First-principles data

- Au₅Zr in C2/m: r²SCAN hull distance 71 meV/atom, cohesive energy (E_coh) 4.12 eV/atom, D(EF) 0.43 per eV per atom, bare electronic specific heat coefficient γ 6.06 mJ/(mol K²), volumetric mass density 16.32 g/cm³, ΔEf with SOC -0.329 eV/atom
- BeLiAs in P4/nmm: r²SCAN isochoric heat capacity CV at T = 50 K 9.3 J/(mol K), isochoric heat capacity CV at T = 100 K 28.8 J/(mol K), isochoric heat capacity CV at T = 200 K 53.4 J/(mol K), isochoric heat capacity CV at T = 298 K 63.3 J/(mol K), isochoric heat capacity CV at T = 600 K 71.7 J/(mol K), isochoric heat capacity CV at T = 1000 K 73.5 J/(mol K)
- Zn₂PdCa in Pnma: r²SCAN hull distance 10 meV/atom, cohesive energy (E_coh) 2.81 eV/atom, D(EF) 0.46 per eV per atom, bare electronic specific heat coefficient γ 4.28 mJ/(mol K²), volumetric mass density 6.05 g/cm³
- AlCo₈ in I4/mmm: r²SCAN hull distance 50 meV/atom, cohesive energy (E_coh) 4.67 eV/atom, D(EF) 0.57 per eV per atom, bare electronic specific heat coefficient γ 12.15 mJ/(mol K²), volumetric mass density 8.30 g/cm³
- ScZn5 in C2/m: r²SCAN hull distance 39 meV/atom, cohesive energy (E_coh) 2.14 eV/atom, D(EF) 0.33 per eV per atom, bare electronic specific heat coefficient γ 4.68 mJ/(mol K²), volumetric mass density 6.55 g/cm³
- La₃N₂ in P3̄m1: r2SCAN+rVV10 hull distance 3 meV/atom, cohesive energy (E_coh) 5.75 eV/atom, D(EF) 0.47 per eV per atom, bare electronic specific heat coefficient γ 5.55 mJ/(mol K²), volumetric mass density 6.42 g/cm³
- PtNbHfS₆ in P3m1: PBEsol+DMFT Sommerfeld parameter γ 7.434 mJ/(mol K²)
- GaFe₆Y₁₂ in Im3̄: r²SCAN hull distance 101 meV/atom, cohesive energy (E_coh) 4.22 eV/atom, D(EF) 0.83 per eV per atom, bare electronic specific heat coefficient γ 37.2 mJ/(mol K²), volumetric mass density 5.22 g/cm³
- HfMg₃₀CaO₃₂ in P4/mmm: r²SCAN hull distance 91 meV/atom, cohesive energy (E_coh) 5.24 eV/atom, D(EF) 0.07 per eV per atom, bare electronic specific heat coefficient γ 9.6 mJ/(mol K²), volumetric mass density 3.92 g/cm³, ΔEf with SOC -2.889 eV/atom
- GdNaSe₂ in R3̄m: r2SCAN+rVV10 S_vib(50 K) 18.0 J/(mol K), S_vib(100 K) 57.6 J/(mol K), S_vib(200 K) 116.4 J/(mol K), S_vib(298 K) 154.4 J/(mol K), S_vib(600 K) 222.8 J/(mol K), S_vib(1000 K) 273.6 J/(mol K)
- CoHf₆Te₂ in P6̄2m, lattice parameters set to Hf₆CoSe₂ values: PBEsol+DMFT Sommerfeld parameter γ 10.962 mJ/(mol K²)
- Si₃₄.₅Mg₈.₁O₁₇.₈N₃₉.₆ glass: r2SCAN+rVV10 (remark: a learned potential made the glass) phonon contribution to the entropy at 300 K 1.40 k_B per atom, energy of zero-point motion 104 meV/atom
- NiMo₂VP₄ in P3̄m1: r²SCAN hull distance 4 meV/atom, cohesive energy (E_coh) 4.98 eV/atom, D(EF) 0.34 per eV per atom, bare electronic specific heat coefficient γ 6.40 mJ/(mol K²), volumetric mass density 6.42 g/cm³
- ZnNi₂Sc₃ in P4/mmm: PBEsol+DMFT Sommerfeld parameter γ 11.274 mJ/(mol K²)
- V₅Si in Cmmm: r²SCAN hull distance 69 meV/atom, cohesive energy (E_coh) 4.95 eV/atom, D(EF) 0.79 per eV per atom, bare electronic specific heat coefficient γ 11.10 mJ/(mol K²), volumetric mass density 6.00 g/cm³
- NiIrMo₂ in Pmmm: PBEsol wavenumber of the lowest-lying optical phonon at the Brillouin zone centre (negative if imaginary) 133.8 1/cm, αV/3 (300 K) 7.004 ppm/°C, Grüneisen parameter at 300 K 2.170, molar heat capacity at constant pressure and 300 K 97.28 J/(mol K), entropy S at T = 298.15 K 127.04 J/(mol K)
- Ti₂Te₃ in R3̄c: r2SCAN+rVV10 hull distance 32 meV/atom, cohesive energy (E_coh) 4.31 eV/atom, D(EF) 0.41 per eV per atom, bare electronic specific heat coefficient γ 4.90 mJ/(mol K²), volumetric mass density 6.16 g/cm³, ΔEf with SOC -0.831 eV/atom
- MnNiF₆ in R3̄: r2SCAN+U, quasi-harmonic to first order, at constant pressure, with the electrons' part, if any isobaric heat capacity Cp at 300 K from r2SCAN with a Hubbard U correction 161.6 J/(mol K)
- Ru₂Sr₂As₂N in C2/m: r²SCAN hull distance 0.0 meV/atom, cohesive energy (E_coh) 4.62 eV/atom, D(EF) 0.45 per eV per atom, bare electronic specific heat coefficient γ 7.42 mJ/(mol K²), volumetric mass density 6.49 g/cm³
- IrW, (110) slab, roughly 8 Å in thickness, a {100} face of the cubic parent, outermost iridium substituted with cobalt: PBEsol+DMFT Sommerfeld parameter γ 8.716 mJ/(mol K²)
- GdB3O6 in C2/c: r²SCAN S_vib(50 K) 8 J/(mol K), S_vib(100 K) 33 J/(mol K), S_vib(200 K) 87 J/(mol K), S_vib(298 K) 136 J/(mol K), S_vib(600 K) 257 J/(mol K), S_vib(1000 K) 368 J/(mol K)
- Pt₂Ni₃ in Pm: r²SCAN hull distance 35 meV/atom, cohesive energy (E_coh) 5.14 eV/atom, D(EF) 0.70 per eV per atom, bare electronic specific heat coefficient γ 8.25 mJ/(mol K²), volumetric mass density 14.71 g/cm³, ΔEf with SOC -0.072 eV/atom
- Pt₂GeSi in Pmc2₁: r²SCAN hull distance 27 meV/atom, cohesive energy (E_coh) 5.54 eV/atom, D(EF) 0.22 per eV per atom, bare electronic specific heat coefficient γ 2.08 mJ/(mol K²), volumetric mass density 12.91 g/cm³, ΔEf with SOC -0.536 eV/atom
- Sn₂CdSrO₆ in R3: r²SCAN αV/3 (300 K) 6.785 ppm/°C, Grüneisen parameter at 300 K 1.110, molar heat capacity at constant pressure and 300 K 199.8 J/(mol K), entropy S at T = 298.15 K 216.6 J/(mol K)